DFT results

Within r²SCAN with HSE06 band edges, interstitial V in epsilon-Ag2V4O11 [C2/m] (remark: further charges may be stable) is found to have a (5+/4+) defect level above the top of the valence band of 1.21 eV and a (4+/3+) defect level above the top of the valence band of 1.45 eV.
Within r²SCAN with HSE06 band edges, Cl on S's site in Cd3BeS4 [I-42m] is found to have a (+/0) defect level above the top of the valence band of 2.67 eV and a (+/0) defect level below the bottom of the conduction band of 0.04 eV.
A bismuth vacancy in B2BiO6Sc [R-3] was studied in r²SCAN with HSE06 band edges, where its (2-/3-) defect level above the top of the valence band equals 1.31 eV and its (2-/3-) defect level below the bottom of the conduction band equals 3.82 eV.
A hydrogen interstitial in Cd2SSe2Zn [Cmc21] was studied in HSE06, where its (+/-) defect level above the top of the valence band equals 1.81 eV and its (+/-) defect level below the bottom of the conduction band equals 0.21 eV.
A hydrogen interstitial in GaLiO6Si2 clinopyroxene [C2/c] was studied in HSE06 (remark: The perfect crystal gains by a distortion that a defect or a carrier set off in another calculation, so it is probably unstable at 0 K, and these numbers are for the undistorted form), where its (+/-) defect level above the top of the valence band equals 4.89 eV and its (+/-) defect level below the bottom of the conduction band equals 1.62 eV.
Within r²SCAN with HSE06 band edges, a germanium vacancy in ordered BeGeAs0.5P1.5 [C2] (remark: further charges may be stable) is found to have a (+/0) defect level above the top of the valence band of 0.24 eV and a (+/0) defect level below the bottom of the conduction band of 1.24 eV.
Interstitial H in AgInSeS [Cc] was studied in HSE06, where its (+/0) defect level above the top of the valence band equals 1.21 eV and its (+/0) defect level below the bottom of the conduction band equals 0.01 eV.
A silicon vacancy in silicon diselenide [P21/c] (4e site (0.16, 0.15, 0.28)) was studied in r²SCAN+rVV10 with HSE06 band edges (remark: further charges may be stable), where its (0/-) defect level above the top of the valence band equals 2.18 eV, its (0/-) defect level below the bottom of the conduction band equals 0.91 eV, its (-/2-) defect level above the top of the valence band equals 2.18 eV and its (-/2-) defect level below the bottom of the conduction band equals 0.91 eV.
A barium vacancy in barium calcium tungstate [I4/m] was studied in HSE06, where its (0/2-) defect level above the top of the valence band equals 1.05 eV and its (0/2-) defect level below the bottom of the conduction band equals 3.28 eV.
Within r2SCAN, a nitrogen dopant on a phosphorus site complexed with a phosphorus vacancy in zinc blende gallium phosphide (remark: N_P–v_P can rearrange into a lower defect) is found to have a (3+/+) defect level above the top of the valence band of -0.09 eV and a (+/-) defect level above the top of the valence band of 0.82 eV.
A fluorine vacancy in vanadium oxytrifluoride [P21/c] (4e site (0.41, 0.61, 0.81)) was studied in r²SCAN+rVV10 with HSE06 band edges (remark: further charges may be stable), where its (+/0) defect level above the top of the valence band equals 3.24 eV, its (+/0) defect level below the bottom of the conduction band equals 2.16 eV, its (0/-) defect level above the top of the valence band equals 5.26 eV and its (0/-) defect level below the bottom of the conduction band equals 0.14 eV.
F on Se's site in LiInSe2 [Pna21] (site 4a at 0.08 0.12 0.37) was studied in HSE06, where its (+/-) defect level above the top of the valence band equals 1.73 eV and its (+/-) defect level below the bottom of the conduction band equals 0.93 eV.
In on Al's site in amorphous HfAl2O5 (mean over sites) was studied in HSE06 (remark: this method failed its lab check; a learned potential made the glass; the carrier often lies away from the defect), where its (+/0) defect level above the top of the valence band equals 0.90 eV and its (+/0) defect level below the bottom of the conduction band equals 4.83 eV.
Within HSE06, a native sulfur interstitial in Ga2SSi [I-42d] (remark: further charges may be stable) is found to have a (0/2-) defect level above the top of the valence band of 1.87 eV and a (0/2-) defect level below the bottom of the conduction band of 0.24 eV.
Within HSE06, Sb on Ga's site in Ga4AlSb5 [R3m] (site 3a at 0 0 0) (remark: further charges may be stable) is found to have a (2+/+) defect level above the top of the valence band of 0.40 eV, a (2+/+) defect level below the bottom of the conduction band of 0.56 eV, a (+/0) defect level above the top of the valence band of 0.95 eV and a (+/0) defect level below the bottom of the conduction band of 0.02 eV.
Within r²SCAN with HSE06 band edges, an oxygen vacancy in Mo2O11P2 [Pnma] (Wyckoff site 4c, atomic coordinates 0.05, 0.25, 0.08) (remark: further charges may be stable) is found to have a (2+/+) defect level above the top of the valence band of 1.93 eV, a (2+/+) defect level below the bottom of the conduction band of 2.29 eV, a (+/0) defect level above the top of the valence band of 3.31 eV and a (+/0) defect level below the bottom of the conduction band of 0.91 eV.
A hafnium vacancy in ordered Hf0.875Zr0.125O2 [P-1] (site multiplicity 2, Wyckoff letter i, coordinates 0.33, 0.09, 0.97) was studied in r²SCAN with HSE06 band edges, where its (0/3-) defect level above the top of the valence band equals 1.79 eV, its (0/3-) defect level below the bottom of the conduction band equals 3.79 eV, its (3-/4-) defect level above the top of the valence band equals 2.00 eV and its (3-/4-) defect level below the bottom of the conduction band equals 3.59 eV.
An oxygen vacancy in brownmillerite-type dicalcium aluminate (Wyckoff site 8c, atomic coordinates 0.01, 0.75, 0.24) was studied in r²SCAN with HSE06 band edges (remark: further charges may be stable), where its (2+/+) defect level above the top of the valence band equals 2.94 eV, its (2+/+) defect level below the bottom of the conduction band equals 2.36 eV, its (+/0) defect level above the top of the valence band equals 3.75 eV and its (+/0) defect level below the bottom of the conduction band equals 1.55 eV.
A strontium dopant on a hafnium site complexed with a tantalum dopant on a hafnium site in o-hafnium oxide [Pca21] was studied in PBE0 (remark: some electrons of Sr_Hf–Ta_Hf(-4) may be the host's own), where its (2-/4-) defect level above the top of the valence band equals 5.84 eV.
Within HSE06, an arsenic antisite on the indium site in indium gallium arsenide InGa2As3 [Cc] is found to have a (2+/+) defect level above the top of the valence band of 0.46 eV, a (2+/+) defect level below the bottom of the conduction band of 0.55 eV, a (+/0) defect level above the top of the valence band of 0.79 eV and a (+/0) defect level below the bottom of the conduction band of 0.21 eV.
Within r²SCAN with HSE06 band edges, a native oxygen interstitial in tantalum pentoxide [Cm] (remark: further charges may be stable) is found to have a (3+/2+) defect level above the top of the valence band of 0.67 eV, a (3+/2+) defect level below the bottom of the conduction band of 3.97 eV, a (2+/2-) defect level above the top of the valence band of 1.37 eV and a (2+/2-) defect level below the bottom of the conduction band of 3.27 eV.
Within r²SCAN+rVV10 with HSE06 band edges, a silicon dopant on a gallium site in ordered GaSb0.75As0.25 [P-43m] (remark: further charges may be stable) is found to have a (+/0) defect level above the top of the valence band of 0.46 eV and a (+/0) defect level below the bottom of the conduction band of 0.01 eV.
Nb on Hf's site in HfMo2O8 [P-31c] (site 4f at 1/3 2/3 0.03) was studied in HSE06, where its (+/0) defect level above the top of the valence band equals 3.62 eV, its (+/0) defect level below the bottom of the conduction band equals 1.04 eV, its (0/-) defect level above the top of the valence band equals 4.42 eV and its (0/-) defect level below the bottom of the conduction band equals 0.24 eV.
Within HSE06, a native strontium interstitial in tausonite (strontium titanate) (remark: further charges may be stable; The perfect crystal gains by a distortion that a defect or a carrier set off in another calculation, so it is probably unstable at 0 K, and these numbers are for the undistorted form) is found to have a (2+/+) defect level above the top of the valence band of 3.34 eV, a (2+/+) defect level below the bottom of the conduction band of 0.00 eV, a (+/0) defect level above the top of the valence band of 3.34 eV and a (+/0) defect level below the bottom of the conduction band of 0.00 eV.